DFT results

AlGa4PAs4 (space group R3m, #160) was studied in GGA-PBEsol (remark: without LO-TO splitting), where its highest phonon wavenumber at q = 0 (without LO–TO splitting) equals 429 1/cm.